Computed values

We ran DFT-r2SCAN on SnNi₆Ta (P4/mmm) and found that its unit cell volume (Z = 1) is 98.25 Å³.
When Al₆SbPAs₄ (Cm) is calculated with DFT-r2SCAN, the unit cell volume (Z = 2) is 562.7 Å³.
When Cd₆Se₅Te (P3m1) is calculated with DFT-r2SCAN, the unit cell volume (Z = 1) is 358.6 Å³.
When ordered Ba₀.₅Sr₀.₅TiO₃ (I4mm) is calculated with rigid-ion Morse (force field) (remark: doubtful), the unit cell volume (20 atoms) is 249.2 Å³ and the volume per atom is 12.46 Å³.
We ran MACE-MPA-0 (machine-learned potential) on ScTa (P4/mmm) and found that its unit cell volume is 40.33 Å³ and its number of atoms in the cell is 2.
We ran HSE12s on Fe8Co3Ni (C2/m) and found that its unit cell volume (Z = 2) is 300.5 Å³ and its volume per atom is 12.52 Å³.
We ran DFT-PBE on BiNaSe₂ (Fd-3m) and found that its unit cell volume is 1759 Å³ and its number of atoms in the cell is 64.
We ran DFT-r2SCAN on K2PdRhF6 (P4/m) and found that its unit cell volume (10 atoms) is 151.2 Å³ and its volume per atom is 15.12 Å³.
We ran DFT-r2SCAN on GaInMg₂ (Fm-3m) and found that its unit cell volume is 332.6 Å³ and its number of formula units Z is 4.
We ran DFT (LDA) on GaSc₄SeS₂ (P2/m) and found that its unit cell volume is 142.8 Å³ and its number of formula units Z is 1.
When Bi2O3 (Fdd2) is calculated with MACE-MPA-0 (machine-learned potential), the unit cell volume (Z = 8) is 709.5 Å³.
When Ga (R-3m) is calculated with DFT-r2SCAN, the unit cell volume (hexagonal axes, 36 atoms) is 779.2 Å³.